DFT results

* Rb2PuZrSe4 [No. 10]: r2SCAN+rVV10 zz component of the Zr electric-field-gradient tensor in its principal axis system -2.34 ×10²¹ V/m², Zr quadrupolar asymmetry parameter η_Q 0.48, magnitude of e²qQ/h at the Zr site 9.97 MHz, maximum zirconium nuclear quadrupole resonance (NQR) frequency 2.87 MHz
* Sn2(PO4)2(SO4) [No. 9]: DFT-r2SCAN zz component of the S electric-field-gradient tensor in its principal axis system 1.29 ×10²¹ V/m², S quadrupolar asymmetry parameter η_Q 0.23, magnitude of e²qQ/h at the S site 2.16 MHz, maximum sulfur nuclear quadrupole resonance (NQR) frequency 1.09 MHz
* Cs3TlIn2I6 [C2/m]: r2SCAN+rVV10 zz component of the Tl electric-field-gradient tensor in its principal axis system 2.45 ×10²¹ V/m², Tl quadrupolar asymmetry parameter η_Q 0.02, zz component of the In electric-field-gradient tensor in its principal axis system 0.89 ×10²¹ V/m², In quadrupolar asymmetry parameter η_Q 0.01, magnitude of e²qQ/h at the In site 16.6 MHz, maximum indium nuclear quadrupole resonance (NQR) frequency 2.76 MHz
* ZrRh2Pt8 [No. 12]: DFT-r2SCAN zz component of the Zr electric-field-gradient tensor in its principal axis system -1.06 ×10²¹ V/m², Zr quadrupolar asymmetry parameter η_Q 0.17, magnitude of e²qQ/h at the Zr site 4.51 MHz, maximum zirconium nuclear quadrupole resonance (NQR) frequency 1.35 MHz, zz component of the Rh electric-field-gradient tensor in its principal axis system 1.19 ×10²¹ V/m²
* NiMnTe3 [R-3]: DFT-r2SCAN zz component of the Ni electric-field-gradient tensor in its principal axis system -0.36 ×10²¹ V/m², Ni quadrupolar asymmetry parameter η_Q 0.00, magnitude of e²qQ/h at the Ni site 1.42 MHz, maximum nickel nuclear quadrupole resonance (NQR) frequency 0.708 MHz, zz component of the Mn electric-field-gradient tensor in its principal axis system 0.76 ×10²¹ V/m², Mn quadrupolar asymmetry parameter η_Q 0.00
* CsCd4Sb3 [No. 123]: r2SCAN+rVV10 zz component of the Cs electric-field-gradient tensor in its principal axis system -0.36 ×10²¹ V/m², Cs quadrupolar asymmetry parameter η_Q 0.00, magnitude of e²qQ/h at the Cs site 0.030 MHz, maximum cesium nuclear quadrupole resonance (NQR) frequency 0.006 MHz, zz component of the Cd electric-field-gradient tensor in its principal axis system -7.17 ×10²¹ V/m², Cd quadrupolar asymmetry parameter η_Q 0.76
* CsGdZnPo3 [No. 63]: r2SCAN+rVV10 zz component of the Cs electric-field-gradient tensor in its principal axis system 2.64 ×10²¹ V/m², Cs quadrupolar asymmetry parameter η_Q 0.49, magnitude of e²qQ/h at the Cs site 0.219 MHz, maximum cesium nuclear quadrupole resonance (NQR) frequency 0.046 MHz, zz component of the Gd electric-field-gradient tensor in its principal axis system 4.76 ×10²¹ V/m², Gd quadrupolar asymmetry parameter η_Q 0.36
* Cu3Si [No. 25]: DFT-r2SCAN zz component of the Si electric-field-gradient tensor in its principal axis system 2.12 ×10²¹ V/m², Si quadrupolar asymmetry parameter η_Q 0.68
* NaScAs2O7 [No. 5]: DFT-r2SCAN zz component of the Na electric-field-gradient tensor in its principal axis system 1.84 ×10²¹ V/m², Na quadrupolar asymmetry parameter η_Q 0.48, magnitude of e²qQ/h at the Na site 4.62 MHz, maximum sodium nuclear quadrupole resonance (NQR) frequency 2.40 MHz, zz component of the Sc electric-field-gradient tensor in its principal axis system -0.98 ×10²¹ V/m², Sc quadrupolar asymmetry parameter η_Q 0.56
* Na2RhH2F8 [C2/m]: DFT-r2SCAN zz component of the H electric-field-gradient tensor in its principal axis system 3.09 ×10²¹ V/m², H quadrupolar asymmetry parameter η_Q 0.00, magnitude of e²qQ/h at the H site 0.213 MHz, maximum hydrogen nuclear quadrupole resonance (NQR) frequency 0.160 MHz
* C14H16CdN2O6 [No. 14]: r2SCAN+rVV10 zz component of the N electric-field-gradient tensor in its principal axis system -7.41 ×10²¹ V/m², N quadrupolar asymmetry parameter η_Q 0.23, magnitude of e²qQ/h at the N site 3.66 MHz, maximum nitrogen nuclear quadrupole resonance (NQR) frequency 2.96 MHz, zz component of the Cd electric-field-gradient tensor in its principal axis system -5.10 ×10²¹ V/m², Cd quadrupolar asymmetry parameter η_Q 0.67
* CsCdIn2Cl5 [No. 140]: r2SCAN+rVV10 zz component of the Cs electric-field-gradient tensor in its principal axis system -0.68 ×10²¹ V/m², Cs quadrupolar asymmetry parameter η_Q 0.00, magnitude of e²qQ/h at the Cs site 0.056 MHz, maximum cesium nuclear quadrupole resonance (NQR) frequency 0.012 MHz, zz component of the Cd electric-field-gradient tensor in its principal axis system -3.50 ×10²¹ V/m², Cd quadrupolar asymmetry parameter η_Q 0.00
* SrPd2SnSi [P4/nmm]: DFT-r2SCAN zz component of the Si electric-field-gradient tensor in its principal axis system -1.68 ×10²¹ V/m², Si quadrupolar asymmetry parameter η_Q 0.00
* SrRhAs2 [No. 44]: DFT-r2SCAN zz component of the Sr electric-field-gradient tensor in its principal axis system -2.62 ×10²¹ V/m², Sr quadrupolar asymmetry parameter η_Q 0.08, magnitude of e²qQ/h at the Sr site 19.4 MHz, maximum strontium nuclear quadrupole resonance (NQR) frequency 3.22 MHz, zz component of the Rh electric-field-gradient tensor in its principal axis system 1.01 ×10²¹ V/m², Rh quadrupolar asymmetry parameter η_Q 0.01
* ZrVGe [No. 139]: DFT-r2SCAN zz component of the Zr electric-field-gradient tensor in its principal axis system -3.28 ×10²¹ V/m², Zr quadrupolar asymmetry parameter η_Q 0.00, magnitude of e²qQ/h at the Zr site 14.0 MHz, maximum zirconium nuclear quadrupole resonance (NQR) frequency 4.19 MHz, zz component of the V electric-field-gradient tensor in its principal axis system -1.03 ×10²¹ V/m², V quadrupolar asymmetry parameter η_Q 0.80
* Mg8Sn4Bi [Pm-3m]: DFT-r2SCAN zz component of the Mg electric-field-gradient tensor in its principal axis system -0.73 ×10²¹ V/m², Mg quadrupolar asymmetry parameter η_Q 0.00, magnitude of e²qQ/h at the Mg site 3.51 MHz, maximum magnesium nuclear quadrupole resonance (NQR) frequency 1.05 MHz, zz component of the Bi electric-field-gradient tensor in its principal axis system 0.00 ×10²¹ V/m²
* Ba4Sb2O [No. 107]: r2SCAN+rVV10 zz component of the O electric-field-gradient tensor in its principal axis system 3.26 ×10²¹ V/m², O quadrupolar asymmetry parameter η_Q 0.00, magnitude of e²qQ/h at the O site 2.02 MHz, maximum oxygen nuclear quadrupole resonance (NQR) frequency 0.605 MHz
* Bi3TiNbO9 [No. 107]: DFT-r2SCAN zz component of the Ti electric-field-gradient tensor in its principal axis system -2.00 ×10²¹ V/m², Ti quadrupolar asymmetry parameter η_Q 0.00, magnitude of e²qQ/h at the Ti site 11.9 MHz, maximum titanium nuclear quadrupole resonance (NQR) frequency 2.55 MHz, zz component of the Nb electric-field-gradient tensor in its principal axis system 5.17 ×10²¹ V/m², Nb quadrupolar asymmetry parameter η_Q 0.00
* La3Se2S [No. 139]: r2SCAN+rVV10 zz component of the Se electric-field-gradient tensor in its principal axis system 0.98 ×10²¹ V/m², Se quadrupolar asymmetry parameter η_Q 0.00, zz component of the S electric-field-gradient tensor in its principal axis system -1.15 ×10²¹ V/m², S quadrupolar asymmetry parameter η_Q 0.00, magnitude of e²qQ/h at the S site 1.93 MHz, maximum sulfur nuclear quadrupole resonance (NQR) frequency 0.965 MHz
* YTi2Ge2 [I4/mmm]: DFT-r2SCAN zz component of the Y electric-field-gradient tensor in its principal axis system -6.23 ×10²¹ V/m², Y quadrupolar asymmetry parameter η_Q 0.00, zz component of the Ti electric-field-gradient tensor in its principal axis system 0.29 ×10²¹ V/m², Ti quadrupolar asymmetry parameter η_Q 0.00, magnitude of e²qQ/h at the Ti site 1.72 MHz, maximum titanium nuclear quadrupole resonance (NQR) frequency 0.368 MHz
* BaPtPuS3 [Cmcm]: DFT-r2SCAN zz component of the Ba electric-field-gradient tensor in its principal axis system -3.64 ×10²¹ V/m², Ba quadrupolar asymmetry parameter η_Q 0.24, magnitude of e²qQ/h at the Ba site 20.7 MHz, maximum barium nuclear quadrupole resonance (NQR) frequency 10.5 MHz
* KAgSnBr6 [No. 163]: r2SCAN+rVV10 zz component of the Sn electric-field-gradient tensor in its principal axis system -0.31 ×10²¹ V/m², Sn quadrupolar asymmetry parameter η_Q 0.00, zz component of the Br electric-field-gradient tensor in its principal axis system 36.7 ×10²¹ V/m², Br quadrupolar asymmetry parameter η_Q 0.36, magnitude of e²qQ/h at the Br site 274 MHz, maximum bromine nuclear quadrupole resonance (NQR) frequency 140 MHz
* TiNiZn [No. 189]: DFT-r2SCAN zz component of the Ti electric-field-gradient tensor in its principal axis system -0.96 ×10²¹ V/m², Ti quadrupolar asymmetry parameter η_Q 0.98, magnitude of e²qQ/h at the Ti site 5.75 MHz, maximum titanium nuclear quadrupole resonance (NQR) frequency 1.10 MHz, zz component of the Zn electric-field-gradient tensor in its principal axis system 3.06 ×10²¹ V/m², Zn quadrupolar asymmetry parameter η_Q 0.20
* RaB2O4 [No. 60]: DFT-r2SCAN zz component of the Ra electric-field-gradient tensor in its principal axis system -12.7 ×10²¹ V/m², Ra quadrupolar asymmetry parameter η_Q 0.96, zz component of the B electric-field-gradient tensor in its principal axis system 2.50 ×10²¹ V/m², B quadrupolar asymmetry parameter η_Q 0.54, magnitude of e²qQ/h at the B site 2.46 MHz, maximum boron nuclear quadrupole resonance (NQR) frequency 1.29 MHz